Crystal & Symmetry & Theory & Remark & Result \\
\hline
LiAlVO$_{3}$ & #12 & r2SCAN & - & total magnetic moment per formula unit 0.00 μB \\
Ba$_{6}$Sm$_{2}$CoAl$_{3}$O$_{15}$ & #9 & r2SCAN & 4f moments left out & net moment per formula unit 0.00 μB \\
Li$_{2}$MgSi & #216 & PBE & - & magnetic moment 0.00 μB per formula unit \\
B-phase VO$_{2}$ & - & LDA & - & net magnetic moment 1.00 μB/formula unit \\
InPb$_{2}$Sn$_{2}$ & #139 & r²SCAN+rVV10 & - & total spin moment per formula unit 0.00 μB \\
Ca$_{3}$Fe$_{3}$SbSi$_{2}$O$_{14}$ & #150 & r²SCAN+U & - & net moment 5.00 μB/formula unit \\
NaFeI$_{2}$F$_{2}$ & #98 & r²SCAN+U & - & total magnetic moment per formula unit 0.00 μB \\
Al5Si & Cmmm & r2SCAN & - & total magnetic moment per formula unit 0.00 μB \\
Sc$_{6}$SeO$_{12}$ & #148 & HSE06 & - & total magnetic moment 0.00 μB/formula unit \\
GdCo$_{3}$Si$_{2}$ & #74 & PBE+U & - & net magnetic moment 7.01 μB/formula unit \\
CoSnCl6 & R-3 & SCAN+rVV10 & another spin order may be lower & magnetic moment per formula unit 3.00 μB \\
Sr$_{2}$AlRuO$_{6}$ & #225 & r²SCAN+rVV10 & - & total spin moment 0.00 μB per formula unit \\